First-principles data

We ran DFT (r2SCAN) on orthorhombic LGSe (at T = 600 K) and found that its lattice thermal conductivity κL of an individual 100 nm crystallite along the a axis is 2.1 W m-1 K-1, its lattice thermal conductivity κL of an individual 100 nm crystallite along the b axis is 1.9 W m-1 K-1 and its κL ∥ c (within one 100 nm grain) is 2.3 W m-1 K-1.
We ran r²SCAN+U on orthorhombic MnBaF₅ [P2₁2₁2₁, #19] (at T = 300 K) and found that its lattice thermal conductivity κL of an individual 100 nm crystallite along the a axis is 0.87 W m-1 K-1, its lattice thermal conductivity κL of an individual 100 nm crystallite along the b axis is 0.95 W m-1 K-1 and its κL ∥ c (within one 100 nm grain) is 0.97 W m-1 K-1.
We ran DFT (r2SCAN) on tetragonal Cu₂Te₂O₅Br₂ [P-4, #81] (at T = 600 K) and found that its lattice thermal conductivity κL of an individual 100 nm crystallite along the a axis is 0.49 W m-1 K-1, its lattice thermal conductivity κL of an individual 100 nm crystallite along the b axis is 0.49 W m-1 K-1 and its κL ∥ c (within one 100 nm grain) is 0.73 W m-1 K-1.
When trigonal AsTeCl [P3m1, #156] (at T = 300 K) is calculated with r²SCAN+rVV10, the lattice thermal conductivity κL of an individual 100 nm crystallite along the a axis is 2.8 W m-1 K-1, the lattice thermal conductivity κL of an individual 100 nm crystallite along the b axis is 2.8 W m-1 K-1 and the κL ∥ c (within one 100 nm grain) is 0.65 W m-1 K-1.
When rhombohedral SnNiF₆ [R-3, #148] (at T = 300 K) is calculated with r²SCAN+U, the lattice thermal conductivity κL of an individual 100 nm crystallite along the a axis is 4.7 W m-1 K-1, the lattice thermal conductivity κL of an individual 100 nm crystallite along the b axis is 4.7 W m-1 K-1 and the κL ∥ c (within one 100 nm grain) is 6.6 W m-1 K-1.
When monoclinic Ge₂SiAs₃ [C2/m, #12] (at T = 300 K) is calculated with r²SCAN+rVV10, the lattice thermal conductivity κL of an individual 100 nm crystallite along the a axis is 2.3 W m-1 K-1, the lattice thermal conductivity κL of an individual 100 nm crystallite along the b axis is 16 W m-1 K-1 and the κL ∥ c (within one 100 nm grain) is 3.1 W m-1 K-1.
We ran DFT (r2SCAN) on orthorhombic WTaCa₂N₅ [Cmc2₁, #36] (at T = 600 K) and found that its lattice thermal conductivity κL of an individual 100 nm crystallite along the a axis is 3.7 W m-1 K-1, its lattice thermal conductivity κL of an individual 100 nm crystallite along the b axis is 1.2 W m-1 K-1 and its κL ∥ c (within one 100 nm grain) is 1.1 W m-1 K-1.
We ran r²SCAN+U on CuFeO(PO4) [Pnma] (at 600 K) and found that its lattice thermal conductivity κL of an individual 100 nm crystallite along the a axis is 1.5 W m-1 K-1, its lattice thermal conductivity κL of an individual 100 nm crystallite along the b axis is 2.7 W m-1 K-1 and its κL ∥ c (within one 100 nm grain) is 2.5 W m-1 K-1.
When hexagonal GaNiEr₃S₇ [P6₃, #173] (at T = 600 K) is calculated with DFT (r2SCAN), the lattice thermal conductivity κL of an individual 100 nm crystallite along the a axis is 0.68 W m-1 K-1, the lattice thermal conductivity κL of an individual 100 nm crystallite along the b axis is 0.68 W m-1 K-1 and the κL ∥ c (within one 100 nm grain) is 1.0 W m-1 K-1.
When rhombohedral CoMg₃Cl₈ [R-3m, #166] (at T = 300 K) is calculated with r²SCAN+U+rVV10, the lattice thermal conductivity κL of an individual 100 nm crystallite along the a axis is 5.1 W m-1 K-1, the lattice thermal conductivity κL of an individual 100 nm crystallite along the b axis is 5.1 W m-1 K-1 and the κL ∥ c (within one 100 nm grain) is 0.83 W m-1 K-1.
We ran r²SCAN+rVV10 on triclinic Al₂MgTe₃Se [P1, #1] (at T = 300 K) and found that its lattice thermal conductivity κL of an individual 100 nm crystallite along the a axis is 2.8 W m-1 K-1, its lattice thermal conductivity κL of an individual 100 nm crystallite along the b axis is 2.8 W m-1 K-1 and its κL ∥ c (within one 100 nm grain) is 3.4 W m-1 K-1.
When orthorhombic RuAlSr₄O₈ [Cmmm, #65] (at T = 300 K) is calculated with DFT (r2SCAN), the lattice thermal conductivity κL of an individual 100 nm crystallite along the a axis is 5.1 W m-1 K-1, the lattice thermal conductivity κL of an individual 100 nm crystallite along the b axis is 4.0 W m-1 K-1 and the κL ∥ c (within one 100 nm grain) is 5.0 W m-1 K-1.